First-principles data

When interstitial Te in In2Te2Se (space group Cc, no. 9) (under the most favorable growth conditions for the defect) is calculated with r2SCAN+rVV10 with HSE06 band edges, the defect formation energy ΔHD,q (q = +2, EF = EV) is 0.36 eV, the defect formation energy ΔHD,q (q = +1, EF = EV) is 0.66 eV, the defect formation energy ΔHD,q (q = 0, EF = EV) is 1.39 eV, the defect formation energy ΔHD,q (q = -1, EF = EV) is 3.17 eV and the defect formation energy ΔHD,q (q = -2, EF = EV) is 4.76 eV.
We ran r2SCAN+rVV10 with HSE06 band edges on Fm-3m SrO(100) on Pn-3m Cu2O(110) and found that its valence-band edge of SrO above that of Cu2O is -1.19 eV and its conduction-band edge of SrO above that of Cu2O is 1.64 eV.